Within PBEsol, Mn2IrCo2CuAl2 (space group I222) (remark: another spin order may be lower) is found to have a net moment per formula unit of 8.10 μB.

Within r2SCAN, GdTiSbO6 (space group Pna21) (remark: the magnetic order is undecided) is found to have a total magnetic moment of 0.00 μB per formula unit.

Within r2SCAN+rVV10, Cs2CuNbTe4 (space group C2) is found to have a magnetic moment of 0.00 μB/formula unit.

Ni2Mo3O8 (space group P63mc) was studied in r2SCAN+rVV10, where its net moment equals 4.00 μB/formula unit.

CoCuSb (space group P4/nmm) was studied in r2SCAN, where its net magnetic moment equals 1.4 μB per formula unit.

Nd2Te5 (space group Cmcm) was studied in r2SCAN+rVV10 (remark: 4f moments left out), where its magnetic moment per formula unit equals 0.00 μB.

Within PBEsol+SOC, BeHgMnTe3 (space group Imm2) (remark: not the ground state) is found to have a magnetic moment of 4.98 μB per formula unit.

Within PBEsol+SOC, MnRu3Al2 (space group P4/mmm) (remark: not the ground state) is found to have a net magnetic moment per formula unit of 2.15 μB.

LiCuZnAl (space group F-43m) was studied in r2SCAN, where its net magnetic moment equals 0.00 μB/formula unit.

Within r2SCAN, TiPdPt2 (space group P4/mmm) is found to have a total magnetic moment of 0.00 μB/formula unit.

CsLiPuCl5 (space group C2/c) was studied in r2SCAN+rVV10, where its total spin moment per formula unit equals 5.00 μB.

Within r2SCAN, MgMo3B8 (space group C2/m) (remark: the magnetic order is undecided) is found to have a net moment per formula unit of 0.00 μB.